First-principles data

Within r²SCAN, monoclinic La8Mg2Ag (C2/m) is found to have an imaginary part of the interband dielectric function at 0.5 eV of 100, an imaginary part of the interband dielectric function at 0.75 eV of 60, an imaginary part of the interband dielectric function at 1 eV of 44, an imaginary part of the interband dielectric function at 1.25 eV of 38, an imaginary part of the interband dielectric function at 1.5 eV of 33 and an imaginary part of the interband dielectric function at 2 eV of 21.

rhombohedral Mo3C2 (R-3c) was studied in r²SCAN, where its imaginary part of the interband dielectric function at 0.5 eV equals 70, its imaginary part of the interband dielectric function at 0.75 eV equals 51, its imaginary part of the interband dielectric function at 1 eV equals 47, its imaginary part of the interband dielectric function at 1.25 eV equals 42, its imaginary part of the interband dielectric function at 1.5 eV equals 34 and its imaginary part of the interband dielectric function at 2 eV equals 27.